Computed values

K3Al2As3 (space group P21/m), Pr on K's site, site 2e at 0.03 0.25 0.15
functional: r2SCAN+rVV10 with HSE06 band edges
remark: further charges may be stable
zero-phonon line energy E_ZPL for capture of a hole by the defect with charge +1: 1.21 eV
structural relaxation energy after a defect of charge +1 captures a hole: 0.22 eV
mean phonon energy of the q → q + 1 hole-capture transition with q = +1: 28 meV
Huang–Rhys factor S (lower bound, hole capture, q = +1): 7.8
ΔEb (classical, nonradiative hole capture, q = +1): 1.10 eV
emission peak energy for radiative hole capture in charge state +1: 0.99 eV

monoclinic Bi2O2Se (space group C2/c), bismuth antisite on the selenium site (Bi_Se)
functional: r2SCAN+rVV10 with HSE06 band edges
remark: further charges may be stable
zero-phonon line energy E_ZPL for capture of a hole by the defect with charge -1: 1.06 eV
structural relaxation energy after a defect of charge -1 captures a hole: 0.37 eV
mean phonon energy of the q → q + 1 hole-capture transition with q = -1: 22 meV
Huang–Rhys factor S (lower bound, hole capture, q = -1): 16.6
ΔEb (classical, nonradiative hole capture, q = -1): 0.32 eV
emission peak energy for radiative hole capture in charge state -1: 0.69 eV